Simulation summary

Crystal; Space group; Functional; Volume of the unit cell (16 atoms) [Å³]
orthorhombic Cd₂InN₄P; Pmn2₁, #31; PBEsol; 212.1